Calculated properties

Sr3Si0.5Ge0.5O (space group Pnma), random alloy | r2SCAN+rVV10 | alloy mixing energy E_mix: 0.0 meV atom⁻¹ | ΔH_mix/[x(1 − x)]: 0.000 eV per shared site | density: 4.31 g/cm3 | relative volume deviation from Vegard's law: 0.0 %
Ni5SbP (space group P4/mmm) | r2SCAN | Ni 3d PDOS per atom integrated over occupied states: 8.9 | nickel 3d band centre (filled states only, Fermi level at zero): -2.26 eV | Sb 5s PDOS per atom integrated over occupied states: 1.6 | antimony 5s band centre (filled states only, Fermi level at zero): -11.26 eV | Sb 5p PDOS per atom integrated over occupied states: 3.7 | antimony 5p band centre (filled states only, Fermi level at zero): -5.39 eV
Ba3GeS5 (space group Pnma, No. 62), 300 K | r2SCAN+rVV10 | cutoff frequency for 50% of the phonon heat transport in 100 nm grains: 35 cm-1 | cutoff frequency for 90% of the phonon heat transport in 100 nm grains: 105 cm-1
Li2BaS2 (space group I4/mmm) | r2SCAN | shortest Li–S bond length: 2.44 Å | shortest Ba–S bond length: 3.34 Å
MgTa2O6 (space group Pbcn), at 600 K | r2SCAN | lattice thermal conductivity along the a axis: 2.8 W/m-K | lattice thermal conductivity along [010]: 3.0 W/m-K | lattice thermal conductivity along the c axis: 4.6 W/m-K
tetragonal samarium orthovanadate (space group I4_1/amd, No. 141), 600 K | r2SCAN | cutoff frequency for 50% of the phonon heat transport in 100 nm grains: 72 cm-1 | cutoff frequency for 90% of the phonon heat transport in 100 nm grains: 309 cm-1
PbNi3P4O14 (space group P2_1/c, No. 14) | r2SCAN+U and HSE06 | high-frequency dielectric constant ε∞: 3.19 | ionic part of the relative permittivity: 7.31 | refr. index: 1.79 | Δn: 0.030 | below-gap reflectance: 0.080 | electronic polarisability: 25.3 Å³ per formula unit
PtTeSe4 (space group C2/m, No. 12), substitutional antimony impurity at the tellurium site (SbTe) | DD-RSH-CAM | (+/0) charge transition level above the VBM: 0.20 eV | (+/0) charge transition level below the CBM: 0.12 eV | (0/-) charge transition level above the VBM: 0.31 eV | (0/-) charge transition level below the CBM: 0.01 eV
Ni4Hf3Sb4 (space group I-42m, No. 121) | r2SCAN | modulus of rigidity: 71.7 GPa | modulus of elasticity: 180 GPa | Poisson's ratio: 0.25 | density: 9.59 g/cm3 | bulk modulus (K): 122 GPa | universal elastic anisotropy index: 0.02
Mo3Ta gate on a-SiO2 | r2SCAN with HSE06 band edges (remark: a learned potential made the glass; doubtful) | Schottky barrier Φp: 5.266 eV
Ti5Sc (space group C2/c, No. 15) | r2SCAN | net magnetic moment μ: 0.00 μ_B/atom
GaN (space group P42/mnm) | r2SCAN | average net Bader charge per Ga atom: 1.66 e | average net Bader charge per N atom: -1.66 e